Computed values

tetragonal Ni₆PdPt (P4/mmm) by r2SCAN meta-GGA → cell volume V (8 atoms) 94.48 Å³
monoclinic Cl₂Cs₂HfI₄ (C2/m) by MS0 → unit cell volume 758.7 Å³, number of atoms in the cell 18